| Compound | Space group | Theory | Result |
|---|---|---|---|
| La8Ir3 | R-3 | r2SCAN meta-GGA | unit cell volume (hexagonal axes) 1095 Å³; number of formula units Z 3 |
| Ir3NiSi2 | P-4m2, no. 115 | r2SCAN meta-GGA | cell volume V 85.05 Å³; number of formula units Z 1 |
| InSi2Sb | P21, no. 4 | r2SCAN+rVV10 | unit cell volume 887.7 Å³; number of atoms in the cell 32; volume per atom 27.74 Å³ |
| Fe2PtCo3Ir2 | Pmmm, no. 47 | MACE-MPA-0 (machine-learned potential) | unit-cell volume 103.3 Å³; number of formula units Z 1 |
| Ta4Ni2Pt3 | I4/mmm | r2SCAN meta-GGA | cell volume (Z = 2) 279.4 Å³ |
| Ca5Zn2Sn5 | Immm, no. 71 | r2SCAN meta-GGA | unit cell volume 641.0 Å³; number of formula units Z 2 |
| Na3LiBr4 | P-43m, no. 215 | DFT (PBEsol) | conventional cell volume 256.2 Å³; number of formula units Z 1; volume per atom 32.02 Å³ |
| tetradymite-type Bi2Te2Se | R-3m, no. 166 | r2SCAN+D3(BJ) | conventional cell volume (hexagonal axes, 15 atoms) 494.2 Å³ |
| rutile HfO2 | P42/mnm | TM | unit cell volume (6 atoms) 74.79 Å³ |
| NiSnP | F-43m, no. 216 | SOGGA11 | volume of the unit cell 218.2 Å³; number of formula units Z 4 |
| Rb2HfCl4Br2 | I4/m, no. 87 | optB88-vdW | conventional cell volume (Z = 2) 540.9 Å³ |
| orthorhombic iron tetraboride | - | r2SCAN meta-GGA | unit cell volume 71.03 Å³; number of atoms in the cell 10 |
| cadmium disulfate | P-1, no. 2 | SevenNet-l3i5 (machine-learned potential) | volume of the conventional unit cell 329.4 Å³; number of atoms in the cell 20 |
| Ta3WAs4 | Pm, no. 6 | DFT (PBEsol) | unit cell volume (8 atoms) 136.4 Å³; volume per atom 17.05 Å³ |
| Co3Ni2Cu2 | R3m, no. 160 | r2SCAN meta-GGA | unit cell volume (hexagonal axes) 228.8 Å³; number of atoms in the cell 21 |
| C10H9ClCuN2O5 | C2/m, no. 12 | r2SCAN+rVV10 | unit-cell volume (Z = 4) 1112 Å³; volume per atom 9.930 Å³ |